Computed values

formula	symmetry	system	method	average distance from Sc to its 6 nearest neighbors [angstrom]	average distance from Ga to its 6 nearest neighbors [angstrom]
ScGaGeTe	No. 11	SL with (m, n) = (2, 2)	r²SCAN	2.891	2.867